Simulation summary

* scheelite-type RbIO₄: r2SCAN meta-GGA cell volume (24 atoms) 457.2 Å³
* As4 Bi1 Pt4 Sb3 [R3, rhombohedral]: DFT (PBEsol) cell volume (hexagonal axes, Z = 3) 734.8 Å³